| Compound | Symmetry | Method | Result |
|---|---|---|---|
| DyCu3Mn4O12 | Im-3, #204 | r2SCAN+U | unscreened Drude plasma energy 2.06 eV; solar-weighted absorptance of an optically thick sample 75 %; visible transmittance T_vis at a film thickness of 10 nm 67 %; mean imaginary part of the interband dielectric function from 800 to 2500 nm 1.9 |
| Ce2YNi2Si2 | R-3m, #166 | r2SCAN | unscreened Drude plasma energy 2.09 eV; smallest principal Drude plasma energy ħω_p 2.02 eV; lowest plasmon frequency 14.52 eV; localized surface plasmon resonance quality factor −ε_1/ε_2 at 633 nm 0.10; solar-weighted absorptance of an optically thick sample 42 %; visible transmittance T_vis at a film thickness of 10 nm 23 % |
| Sr3PtGa3Ge2 | P-62m, #189 | r2SCAN | unscreened Drude plasma energy 2.96 eV; smallest principal Drude plasma energy ħω_p 2.31 eV; lowest plasmon frequency 13.10 eV; localized surface plasmon resonance quality factor −ε_1/ε_2 at 633 nm 0.08; solar-weighted absorptance of an optically thick sample 45 %; visible transmittance T_vis at a film thickness of 10 nm 22 % |
| Ba2Au5Ge2 | P4/mmm, #123 | r2SCAN | unscreened Drude plasma energy 4.51 eV; smallest principal Drude plasma energy ħω_p 2.49 eV; lowest plasmon frequency 10.62 eV; localized surface plasmon resonance quality factor −ε_1/ε_2 at 633 nm 0.11; solar-weighted absorptance of an optically thick sample 48 % |
| MnNiCuZn | F-43m, #216 | r2SCAN | unscreened Drude plasma energy 7.28 eV; lowest plasmon frequency 14.13 eV; localized surface plasmon resonance quality factor −ε_1/ε_2 at 633 nm 0.50; solar-weighted absorptance of an optically thick sample 32 %; visible transmittance T_vis at a film thickness of 10 nm 34 %; mean imaginary part of the interband dielectric function from 800 to 2500 nm 16 |
| Y3Te2Se2 | C2/m | r2SCAN+rVV10 | unscreened Drude plasma energy 3.12 eV; smallest principal Drude plasma energy ħω_p 2.63 eV; lowest plasmon frequency 1.35 eV; above-plasmon transparency window width 0.93 eV; solar-weighted absorptance of an optically thick sample 69 %; visible transmittance T_vis at a film thickness of 10 nm 74 % |
| Ba8RhAu2Ga | Cmmm, #65 | r2SCAN | unscreened Drude plasma energy 1.79 eV; smallest principal Drude plasma energy ħω_p 1.58 eV; lowest plasmon frequency 7.62 eV; localized surface plasmon resonance quality factor −ε_1/ε_2 at 633 nm 0.63; solar-weighted absorptance of an optically thick sample 46 %; visible transmittance T_vis at a film thickness of 10 nm 49 % |
| YScCTe | P-3m1, #164 | r2SCAN | unscreened Drude plasma energy 2.02 eV; smallest principal Drude plasma energy ħω_p 0.91 eV; lowest plasmon frequency 0.65 eV; above-plasmon transparency window width 0.00 eV; solar-weighted absorptance of an optically thick sample 63 %; visible transmittance T_vis at a film thickness of 10 nm 38 % |
| Ag2Zn4Al3 | P3m1 | r2SCAN | unscreened Drude plasma energy 7.23 eV; smallest principal Drude plasma energy ħω_p 6.94 eV; lowest plasmon frequency 12.48 eV; localized surface plasmon resonance quality factor −ε_1/ε_2 at 633 nm 2.1; solar-weighted absorptance of an optically thick sample 12 %; visible transmittance T_vis at a film thickness of 10 nm 13 % |
| Mg6IrPt5 | P2/m, #10 | r2SCAN | unscreened Drude plasma energy 6.02 eV; smallest principal Drude plasma energy ħω_p 5.53 eV; lowest plasmon frequency 16.40 eV; localized surface plasmon resonance quality factor −ε_1/ε_2 at 633 nm 0.71; solar-weighted absorptance of an optically thick sample 30 %; visible transmittance T_vis at a film thickness of 10 nm 26 % |
| TiZn2Sn | P4/mmm, #123 | r2SCAN | unscreened Drude plasma energy 4.81 eV; smallest principal Drude plasma energy ħω_p 4.67 eV; lowest plasmon frequency 14.84 eV; solar-weighted absorptance of an optically thick sample 48 %; visible transmittance T_vis at a film thickness of 10 nm 23 %; width of the hyperbolic region 0.00 eV |
| LaPtCuAl5 | Imm2, #44 | r2SCAN | unscreened Drude plasma energy 4.45 eV; smallest principal Drude plasma energy ħω_p 4.09 eV; lowest plasmon frequency 14.64 eV; solar-weighted absorptance of an optically thick sample 40 %; visible transmittance T_vis at a film thickness of 10 nm 15 %; width of the hyperbolic region 0.00 eV |
| La2Pt9Al | Cmmm, #65 | r2SCAN | unscreened Drude plasma energy 3.57 eV; smallest principal Drude plasma energy ħω_p 3.36 eV; localized surface plasmon resonance quality factor −ε_1/ε_2 at 633 nm 0.18; solar-weighted absorptance of an optically thick sample 38 %; visible transmittance T_vis at a film thickness of 10 nm 19 %; width of the hyperbolic region 0.00 eV |
| MgPd8Ga2 | C2/m | r2SCAN | unscreened Drude plasma energy 4.67 eV; smallest principal Drude plasma energy ħω_p 4.26 eV; localized surface plasmon resonance quality factor −ε_1/ε_2 at 633 nm 0.42; solar-weighted absorptance of an optically thick sample 35 %; visible transmittance T_vis at a film thickness of 10 nm 27 %; width of the hyperbolic region 0.00 eV |
| Nb2Ni3Ge | P6_3/mmc, #194 | r2SCAN | unscreened Drude plasma energy 3.14 eV; smallest principal Drude plasma energy ħω_p 2.79 eV; lowest plasmon frequency 19.55 eV; localized surface plasmon resonance quality factor −ε_1/ε_2 at 633 nm 0.04; solar-weighted absorptance of an optically thick sample 39 %; visible transmittance T_vis at a film thickness of 10 nm 19 % |
| Mg3Au4Ga | P4/mmm | r2SCAN | unscreened Drude plasma energy 7.69 eV; smallest principal Drude plasma energy ħω_p 7.36 eV; localized surface plasmon resonance quality factor −ε_1/ε_2 at 633 nm 1.5; solar-weighted absorptance of an optically thick sample 18 %; visible transmittance T_vis at a film thickness of 10 nm 18 %; width of the hyperbolic region 0.00 eV |